Simulation summary

Q: What does BEEF-vdW give for U₂Ir₂Sn (P4/mbm) (remark: other calculations of this phase find no net moment)?
A: The total magnetic moment per formula unit is 2.75 μB.

Q: What does optB88-vdW give for SrFeSn₂Ge (I4mm) (remark: another spin order may be lower)?
A: The total magnetic moment per formula unit is 1.22 μB.

Task: estimate the r2SCAN result for Si₂CO₆ (I4₁/amd).
Answer: total magnetic moment per formula unit 0.00 μB

Task: estimate the PBEsol+SOC result for CaLaCeZn (I4/mmm) (remark: another spin order may be lower).
Answer: total magnetic moment per formula unit 1.05 μB

Task: estimate the PBEsol result for Rh₄Co₄Hg₄Al₃Ga (P4̄3m) (remark: another spin order may be lower).
Answer: total magnetic moment per formula unit 0.78 μB

Q: What does r²SCAN+U give for LiGe₂VO₆ (C2/c)?
A: The total magnetic moment per formula unit is 0.00 μB.

Q: What does r2SCAN give for Mn2Fe4MgZnN2 (I4/mmm) (remark: another spin order may be lower)?
A: The total magnetic moment per formula unit is 16.32 μB.

Task: estimate the r2SCAN result for NaAuSn (Pnma).
Answer: total magnetic moment per formula unit 0.00 μB

Q: What does PBE+U give for BaCrMnO₄ (Pmn2₁)?
A: The total magnetic moment per formula unit is 0.00 μB.

Task: estimate the r²SCAN+rVV10 result for HgIn₃Sb₃Te (R3m).
Answer: total magnetic moment per formula unit 0.00 μB

Task: estimate the optB86b-vdW result for NbTe₂ (Cmcm).
Answer: total magnetic moment per formula unit 0.00 μB

Task: estimate the r2SCAN result for MnCo₄Sn (F4̄3m).
Answer: total magnetic moment per formula unit 11.24 μB

Q: What does r2SCAN give for CoPt (Pm3̄m) (remark: another spin order may be lower)?
A: The total magnetic moment per formula unit is 2.42 μB.

Q: What does r2SCAN give for Rb₂BiNbO₆ (P4mm)?
A: The total magnetic moment per formula unit is 0.00 μB.

Task: estimate the r2SCAN result for BaZnOS (Cmcm).
Answer: total magnetic moment per formula unit 0.00 μB

Task: estimate the PBE result for Ba₂Sc₂MnO₆ (I4/mmm) (remark: another spin order may be lower).
Answer: total magnetic moment per formula unit 3.89 μB

Q: What does r2SCAN give for NaZnBiSb (I4/mmm)?
A: The total magnetic moment per formula unit is 0.00 μB.

Task: estimate the PBE result for PdNi3 (Pmmm) (remark: another spin order may be lower).
Answer: total magnetic moment per formula unit 2.34 μB

Task: estimate the r²SCAN+rVV10 result for TaSe (C2/m).
Answer: total magnetic moment per formula unit 0.00 μB

Task: estimate the r2SCAN result for Mn₅B₂Si (I4/mcm).
Answer: total magnetic moment per formula unit 9.73 μB

Q: What does r²SCAN+U give for Cs₂KPuBr₅ (Cmc2₁)?
A: The total magnetic moment per formula unit is 6.00 μB.

Q: What does PBE give for LiLaSn₂ (Cmcm)?
A: The total magnetic moment per formula unit is 0.00 μB.

Task: estimate the PBEsol result for CaThSc2Si2 (P4/nmm).
Answer: total magnetic moment per formula unit 0.00 μB

Q: What does PBEsol give for MnCo₃Ga₄ (P4/mmm) (remark: doubtful: a reported test of magnetic order or of stability may not show what is said of it)?
A: The total magnetic moment per formula unit is 2.43 μB.

Q: What does r2SCAN give for Na₂Cu₂SeS (P6̄m2)?
A: The total magnetic moment per formula unit is 0.00 μB.

Task: estimate the r2SCAN result for UAg2 (Cmcm) (remark: another spin order may be lower).
Answer: total magnetic moment per formula unit 3.44 μB

Q: What does WC give for MnZn₄ (Im3̄m) (remark: not the ground state)?
A: The total magnetic moment per formula unit is 0.00 μB.

Q: What does r2SCAN give for CsZr₄Si₄Te₄ (Cmmm)?
A: The total magnetic moment per formula unit is 0.00 μB.

Q: What does r2SCAN give for Ce₄CO₃ (R3̄m)?
A: The total magnetic moment per formula unit is 0.00 μB.

Task: estimate the r²SCAN+rVV10 result for Cs2RuRh3Sb4 (C222).
Answer: total magnetic moment per formula unit 0.00 μB

Task: estimate the r²SCAN+rVV10 result for RbRu₂O₄F₃ (C2).
Answer: total magnetic moment per formula unit 0.00 μB

Task: estimate the rev-vdW-DF2 result for InGaSeS (P6₃mc).
Answer: total magnetic moment per formula unit 0.00 μB